Calculated properties

| crystal | symmetry | case | theory | adsorption energy E<sub>ads</sub> of H<sub>2</sub>O on a surface metal or metalloid cation [eV] | adsorption energy E<sub>ads</sub> of NH<sub>3</sub> on a surface metal or metalloid cation [eV] | H<sub>2</sub>O adsorption energy minus NH<sub>3</sub> adsorption energy on a metal/metalloid cation [eV] |
|---|---|---|---|---|---|---|
| orthorhombic (VO)<sub>2</sub>P<sub>2</sub>O<sub>7</sub> (vanadyl pyrophosphate) | Pbcn, No. 60 | (110) facet, on: cation | r2SCAN | -1.08 | -1.44 | 0.36 |
| γ-Fe<sub>2</sub>WO<sub>6</sub> (010) | - | - | r2SCAN+U | -1.07 | -1.22 | 0.15 |